{"formula": "Hf2(CN2)N2", "sg": "P-3m1", "case": "interstitial Cu, in the growth that favours it most", "xc": "r2SCAN with HSE06 band edges", "energy of defect formation with the Fermi level at the gap centre [eV]": 2.76}